We ran PBE on LaScIr [P4/nmm] and found that its unit cell volume (6 atoms) is 144.5 Å³.
We ran GFN1-xTB (tight binding) on wurtzite GaP and found that its unit cell volume (Z = 2) is 90.14 Å³ and its volume per atom is 22.54 Å³.
When Y6RuBr10 [P-1, No. 2] is calculated with r2SCAN+rVV10, the unit cell volume is 521.9 Å³ and the number of formula units Z is 1.
When Sr2CuInO3S [P4/nmm, No. 129] is calculated with r²SCAN, the unit cell volume (16 atoms) is 259.7 Å³.
When HfTa2AlC4 [Pmmm, No. 47] is calculated with r²SCAN, the unit cell volume is 88.69 Å³ and the number of atoms in the cell is 8.
When Pd2HgCd [I4/mmm, No. 139] is calculated with r²SCAN, the unit cell volume (16 atoms) is 274.9 Å³ and the volume per atom is 17.18 Å³.
When In3AlB2N6 [Cm] is calculated with r²SCAN, the unit cell volume is 267.6 Å³, the number of formula units Z is 2 and the volume per atom is 11.15 Å³.
We ran MACE-MPA-0 (machine-learned potential) on Ga5P3As2 [Cm, No. 8] and found that its unit cell volume (20 atoms) is 438.2 Å³.
We ran r²SCAN on stage-1 RbC8 and found that its unit cell volume is 960.5 Å³ and its number of formula units Z is 8.
When Sr8Ca8Y7Ru8O45(BO3) [P1, No. 1] is calculated with HSE06, the unit cell volume is 1046 Å³ and the number of formula units Z is 1.
We ran PET-MAD-S 1.6 (machine-learned potential) on Sr3SeTe2 [P-3m1, No. 164] and found that its unit cell volume (6 atoms) is 210.6 Å³.
When Zr2NbB6 [P6/mmm, No. 191] is calculated with r²SCAN, the unit cell volume is 89.19 Å³ and the number of atoms in the cell is 9.